Simulation summary

| crystal | method | remark | result |
|---|---|---|---|
| P6/mmm YSi₂(112̄0) contact on P2₁/c BaO₂H₂(001) | r2SCAN+rVV10 with HSE06 band edges | this method failed a lab check: a barrier's change between two metals on one substrate | n-type Schottky barrier 2.55 eV; p-type Schottky barrier 3.93 eV |
| Fe(110) in contact with calcite-structured MgCO₃(101̄4) | r2SCAN+rVV10 with HSE06 band edges | - | n-type Schottky barrier 2.53 eV |
| V5Si3 on Ge(110) | r2SCAN with HSE06 band edges | - | n-type Schottky barrier 0.60 eV; p-type Schottky barrier 0.05 eV |
| Lu₃Si₅ contact to Si(001), with segregated Ag | r2SCAN with HSE06 band edges | this method failed its lab check | n-type Schottky barrier 0.03 eV; p-type Schottky barrier 1.09 eV |
| Pnma TiSi(110) contact on Fddd Sc₂S₃(001) | r2SCAN+rVV10 with HSE06 band edges | this method failed a lab check: a barrier's change between two metals on one substrate | n-type Schottky barrier 0.39 eV; p-type Schottky barrier 1.54 eV |
| Ge–a-Nb₂O₅ interface | r2SCAN with hybrid band edges | a learned potential made the glass; this method failed its lab check | conduction band offset (Nb₂O₅ relative to Ge) 1.00 eV; valence band offset (hole barrier) 3.65 eV |
| ScPt₃ contact to CdTe(110) | r2SCAN with HSE06 band edges | this method failed its lab check | n-type Schottky barrier 0.15 eV; p-type Schottky barrier 1.09 eV |
| P6₃/mmc AuSn(101̄0) contact on F4̄3m VFeSb(100) | r2SCAN+rVV10 with HSE06 band edges | this method failed a lab check: a barrier's change between two metals on one substrate | n-type Schottky barrier 0.64 eV; p-type Schottky barrier 0.81 eV |